{"formula": "germanium diphosphide", "sg": "Pbam", "case": "hydrogen interstitial, growth conditions most conducive to defect formation", "xc": "r²SCAN+rVV10 with HSE06 band edges", "remark": "further charges may be stable", "formation energy E_f of the defect with charge +1 for a Fermi level at the top of the valence band [eV]": 0.35, "formation energy E_f of the defect with charge 0 for a Fermi level at the top of the valence band [eV]": 1.59, "formation energy E_f of the defect with charge -1 for a Fermi level at the top of the valence band [eV]": 2.72}
{"formula": "CaGa2As2", "sg": "R-3m", "case": "C on As's site, in the growth that favours it most", "xc": "r²SCAN with HSE06 band edges", "formation energy E_f of the defect with charge 0 for a Fermi level at the top of the valence band [eV]": 1.34, "formation energy E_f of the defect with charge -1 for a Fermi level at the top of the valence band [eV]": 1.34}
{"formula": "SnSiSe3", "sg": "P2_1/c", "case": "silicon-site vacancy, growth conditions most conducive to defect formation", "xc": "r²SCAN+rVV10 with HSE06 band edges", "remark": "further charges may be stable", "formation energy E_f of the defect with charge +2 for a Fermi level at the top of the valence band [eV]": 1.50, "formation energy E_f of the defect with charge +1 for a Fermi level at the top of the valence band [eV]": 1.70, "formation energy E_f of the defect with charge 0 for a Fermi level at the top of the valence band [eV]": 1.72, "formation energy E_f of the defect with charge -1 for a Fermi level at the top of the valence band [eV]": 2.29, "formation energy E_f of the defect with charge -2 for a Fermi level at the top of the valence band [eV]": 2.59, "formation energy E_f of the defect with charge -3 for a Fermi level at the top of the valence band [eV]": 4.63}
{"formula": "K4(H2P2O7)2·H2O", "sg": "C2/c", "case": "potassium-site sodium, 8f (0.22, 0.41, 0.37), growth conditions giving the lowest defect formation energy", "xc": "r²SCAN with HSE06 band edges", "formation energy E_f of the defect with charge 0 for a Fermi level at the top of the valence band [eV]": 0.10}
{"formula": "La2OSeF2", "sg": "R-3m", "case": "lanthanum-site zirconium, 6c site (0, 0, 0.13), most favorable growth conditions for this defect", "xc": "r²SCAN with HSE06 band edges", "remark": "further charges may be stable", "formation energy E_f of the defect with charge +2 for a Fermi level at the top of the valence band [eV]": -1.68, "formation energy E_f of the defect with charge +1 for a Fermi level at the top of the valence band [eV]": -1.89, "formation energy E_f of the defect with charge -1 for a Fermi level at the top of the valence band [eV]": 4.52}
{"formula": "bytízite (Cu3SbSe3)", "case": "selenium-site vacancy, Wyckoff 8d, x = 0.16, y = 0.06, z = 0.84, optimal growth conditions for forming this defect", "xc": "r²SCAN with HSE06 band edges", "remark": "further charges may be stable", "formation energy E_f of the defect with charge 0 for a Fermi level at the top of the valence band [eV]": 1.72}
{"formula": "chalcopyrite lithium aluminum telluride", "case": "aluminum-on-tellurium antisite defect, growth conditions most conducive to defect formation", "xc": "r²SCAN+rVV10 with HSE06 band edges", "remark": "further charges may be stable", "formation energy E_f of the defect with charge -3 for a Fermi level at the top of the valence band [eV]": 11.66}
{"formula": "AgCuCdSiSe4", "sg": "I-4", "case": "cadmium-site promethium, growth conditions most conducive to defect formation", "xc": "r²SCAN with HSE06 band edges", "formation energy E_f of the defect with charge +1 for a Fermi level at the top of the valence band [eV]": 0.54, "formation energy E_f of the defect with charge 0 for a Fermi level at the top of the valence band [eV]": 1.90}
{"formula": "sodium tantalum oxide (Na2Ta4O11)", "sg": "R-3c", "case": "hydrogen interstitial, growth conditions most conducive to defect formation", "xc": "r²SCAN with HSE06 band edges", "formation energy E_f of the defect with charge +1 for a Fermi level at the top of the valence band [eV]": -2.23, "formation energy E_f of the defect with charge -1 for a Fermi level at the top of the valence band [eV]": 6.00}
{"formula": "indium arsenide", "case": "indium-site beryllium, growth conditions most conducive to defect formation", "xc": "r²SCAN+rVV10 with HSE06 band edges", "formation energy E_f of the defect with charge 0 for a Fermi level at the top of the valence band [eV]": 0.76, "formation energy E_f of the defect with charge -1 for a Fermi level at the top of the valence band [eV]": 0.78}
{"formula": "IrSbAs", "sg": "P2_1/c", "case": "arsenic-site sulfur, growth conditions most conducive to defect formation", "xc": "r²SCAN with HSE06 band edges", "remark": "further charges may be stable", "formation energy E_f of the defect with charge +1 for a Fermi level at the top of the valence band [eV]": -0.06, "formation energy E_f of the defect with charge 0 for a Fermi level at the top of the valence band [eV]": 0.89, "formation energy E_f of the defect with charge -1 for a Fermi level at the top of the valence band [eV]": 1.82}
{"formula": "magnesium selenate", "sg": "Pnma", "case": "magnesium-site dysprosium, in equilibrium with the competing phases the host would decompose into", "xc": "r²SCAN with HSE06 band edges", "formation energy E_f of the defect with charge +1 for a Fermi level at the top of the valence band [eV]": -1.77, "formation energy E_f of the defect with charge -1 for a Fermi level at the top of the valence band [eV]": 6.83}
{"formula": "MgBeSn2As4", "sg": "I-4", "case": "C on As's site, in the growth that favours it most", "xc": "r²SCAN+rVV10 with HSE06 band edges", "formation energy E_f of the defect with charge 0 for a Fermi level at the top of the valence band [eV]": 3.02, "formation energy E_f of the defect with charge -1 for a Fermi level at the top of the valence band [eV]": 3.05}
{"formula": "CuBeGaSe3", "sg": "Cm", "case": "Cu on Ga's site, in the growth that favours it most", "xc": "r²SCAN with HSE06 band edges", "remark": "further charges may be stable", "formation energy E_f of the defect with charge -1 for a Fermi level at the top of the valence band [eV]": 0.54, "formation energy E_f of the defect with charge -2 for a Fermi level at the top of the valence band [eV]": 1.65}
{"formula": "RhSbS3", "sg": "Pnma", "case": "sulfur-site nitrogen, 4c site (0.3, 0.25, 0.21), most favorable growth conditions for this defect", "xc": "r²SCAN with HSE06 band edges", "formation energy E_f of the defect with charge +1 for a Fermi level at the top of the valence band [eV]": 3.47, "formation energy E_f of the defect with charge 0 for a Fermi level at the top of the valence band [eV]": 2.88, "formation energy E_f of the defect with charge -1 for a Fermi level at the top of the valence band [eV]": 3.19}
{"formula": "calcium yttrium zirconium oxide (CaY2ZrO6)", "sg": "R3", "case": "oxygen-site fluorine, 9b site (0.06, 0.67, 0.27), under growth conditions most favorable to the defect", "xc": "r²SCAN with HSE06 band edges", "remark": "further charges may be stable", "formation energy E_f of the defect with charge +1 for a Fermi level at the top of the valence band [eV]": -4.00, "formation energy E_f of the defect with charge 0 for a Fermi level at the top of the valence band [eV]": 1.22}
{"formula": "monoclinic Ba2BiSbO6", "case": "bismuth-site samarium, growth conditions most conducive to defect formation", "xc": "r²SCAN with HSE06 band edges", "formation energy E_f of the defect with charge 0 for a Fermi level at the top of the valence band [eV]": 0.08, "formation energy E_f of the defect with charge -1 for a Fermi level at the top of the valence band [eV]": 3.45, "formation energy E_f of the defect with charge -2 for a Fermi level at the top of the valence band [eV]": 5.88}
{"formula": "chalcopyrite magnesium silicon arsenide", "case": "arsenic-site oxygen, growth conditions most conducive to defect formation", "xc": "r²SCAN with HSE06 band edges", "formation energy E_f of the defect with charge +1 for a Fermi level at the top of the valence band [eV]": 1.92, "formation energy E_f of the defect with charge 0 for a Fermi level at the top of the valence band [eV]": 2.29, "formation energy E_f of the defect with charge -1 for a Fermi level at the top of the valence band [eV]": 3.37, "formation energy E_f of the defect with charge -2 for a Fermi level at the top of the valence band [eV]": 5.86}
{"formula": "enstatite (magnesium metasilicate)", "case": "silicon-site aluminum, 8c site (0.2, 0.03, 0.84), most favorable growth conditions for this defect", "xc": "r²SCAN with HSE06 band edges", "formation energy E_f of the defect with charge +1 for a Fermi level at the top of the valence band [eV]": 2.50, "formation energy E_f of the defect with charge 0 for a Fermi level at the top of the valence band [eV]": 1.87, "formation energy E_f of the defect with charge -1 for a Fermi level at the top of the valence band [eV]": 3.44}
{"formula": "La2Ag2O2TeSe", "sg": "P4mm", "case": "tellurium-site nitrogen, growth conditions most conducive to defect formation", "xc": "r²SCAN with HSE06 band edges", "formation energy E_f of the defect with charge +1 for a Fermi level at the top of the valence band [eV]": 3.92, "formation energy E_f of the defect with charge 0 for a Fermi level at the top of the valence band [eV]": 4.78, "formation energy E_f of the defect with charge -1 for a Fermi level at the top of the valence band [eV]": 4.98}
{"formula": "Al5As3S3", "sg": "Pmm2", "case": "hydrogen interstitial, growth conditions most conducive to defect formation", "xc": "r²SCAN with HSE06 band edges", "remark": "further charges may be stable", "formation energy E_f of the defect with charge +1 for a Fermi level at the top of the valence band [eV]": -0.03, "formation energy E_f of the defect with charge -1 for a Fermi level at the top of the valence band [eV]": 2.81}
{"formula": "Bi2WO4(TeO3)2", "sg": "C2/c", "case": "interstitial oxygen, growth conditions most conducive to defect formation", "xc": "r²SCAN+rVV10 with HSE06 band edges", "remark": "further charges may be stable", "formation energy E_f of the defect with charge 0 for a Fermi level at the top of the valence band [eV]": 1.60, "formation energy E_f of the defect with charge -1 for a Fermi level at the top of the valence band [eV]": 3.89, "formation energy E_f of the defect with charge -2 for a Fermi level at the top of the valence band [eV]": 5.25}
{"formula": "CdZnSe2", "sg": "Pmn21", "case": "Se vacancy, site 2a at 0 0.1 0.61, in the growth that favours it most", "xc": "r²SCAN+rVV10 with HSE06 band edges", "formation energy E_f of the defect with charge +2 for a Fermi level at the top of the valence band [eV]": -0.07, "formation energy E_f of the defect with charge +1 for a Fermi level at the top of the valence band [eV]": 0.91, "formation energy E_f of the defect with charge 0 for a Fermi level at the top of the valence band [eV]": 0.97, "formation energy E_f of the defect with charge -1 for a Fermi level at the top of the valence band [eV]": 3.26, "formation energy E_f of the defect with charge -2 for a Fermi level at the top of the valence band [eV]": 5.50}
{"formula": "chalcopyrite silver indium telluride", "case": "silver-site holmium, growth conditions most conducive to defect formation", "xc": "r²SCAN+rVV10 with HSE06 band edges", "remark": "further charges may be stable", "formation energy E_f of the defect with charge +2 for a Fermi level at the top of the valence band [eV]": 0.71, "formation energy E_f of the defect with charge +1 for a Fermi level at the top of the valence band [eV]": 1.67, "formation energy E_f of the defect with charge 0 for a Fermi level at the top of the valence band [eV]": 2.65}
{"formula": "bismuth indium selenide (BiInSe3)", "sg": "R3m", "case": "interstitial bismuth, growth conditions most conducive to defect formation", "xc": "r²SCAN+rVV10 with HSE06 band edges", "remark": "further charges may be stable", "formation energy E_f of the defect with charge +3 for a Fermi level at the top of the valence band [eV]": -0.76, "formation energy E_f of the defect with charge -1 for a Fermi level at the top of the valence band [eV]": 3.71}
{"formula": "wurtzstannite copper cadmium germanium sulfide", "case": "cadmium-site lithium, growth conditions most conducive to defect formation", "xc": "r²SCAN with HSE06 band edges", "formation energy E_f of the defect with charge 0 for a Fermi level at the top of the valence band [eV]": 0.82, "formation energy E_f of the defect with charge -1 for a Fermi level at the top of the valence band [eV]": 0.91}
{"formula": "beta-antimony trioxide", "case": "antimony-site magnesium, growth conditions most conducive to defect formation", "xc": "r²SCAN with HSE06 band edges", "remark": "further charges may be stable", "formation energy E_f of the defect with charge 0 for a Fermi level at the top of the valence band [eV]": 2.44, "formation energy E_f of the defect with charge -1 for a Fermi level at the top of the valence band [eV]": 2.83}
{"formula": "strontium tin sulfide (SrSnS3)", "sg": "Pnma", "case": "interstitial sulfur, growth conditions most conducive to defect formation", "xc": "r²SCAN with HSE06 band edges", "formation energy E_f of the defect with charge +2 for a Fermi level at the top of the valence band [eV]": 0.73, "formation energy E_f of the defect with charge +1 for a Fermi level at the top of the valence band [eV]": 1.46, "formation energy E_f of the defect with charge 0 for a Fermi level at the top of the valence band [eV]": 1.93}
{"formula": "indium antimonate", "sg": "P2_1/c", "case": "oxygen-site chlorine, site 4e, (x, y, z) = (0.17, 0.17, 0.37), μ limit with the lowest defect E_form", "xc": "r²SCAN with HSE06 band edges", "remark": "further charges may be stable", "formation energy E_f of the defect with charge 0 for a Fermi level at the top of the valence band [eV]": 2.44}
{"formula": "SiSeS", "sg": "C2/m", "case": "selenium-site fluorine, growth conditions most conducive to defect formation", "xc": "r²SCAN+rVV10 with HSE06 band edges", "formation energy E_f of the defect with charge +1 for a Fermi level at the top of the valence band [eV]": 0.47, "formation energy E_f of the defect with charge 0 for a Fermi level at the top of the valence band [eV]": 2.01, "formation energy E_f of the defect with charge -1 for a Fermi level at the top of the valence band [eV]": 4.41}
{"formula": "sulvanite copper niobium sulfide", "case": "niobium-site tungsten, growth conditions most conducive to defect formation", "xc": "r²SCAN with HSE06 band edges", "formation energy E_f of the defect with charge +1 for a Fermi level at the top of the valence band [eV]": -1.02, "formation energy E_f of the defect with charge 0 for a Fermi level at the top of the valence band [eV]": 0.81, "formation energy E_f of the defect with charge -1 for a Fermi level at the top of the valence band [eV]": 3.33}
{"formula": "gold tin phosphide (Au3SnP7)", "sg": "P2_1/m", "case": "phosphorus-site germanium, site 2e, (x, y, z) = (0.26, 0.25, 0.71), μ limit with the lowest defect E_form", "xc": "r²SCAN with HSE06 band edges", "formation energy E_f of the defect with charge 0 for a Fermi level at the top of the valence band [eV]": 0.51, "formation energy E_f of the defect with charge -1 for a Fermi level at the top of the valence band [eV]": 0.53}